Calculated properties

compound	space group	theory	volume of the conventional unit cell (5 atoms) [Å³]	volume per atom [Å³]
SrLa2CSn	P4/mmm, No. 123	HISS	145.1	29.02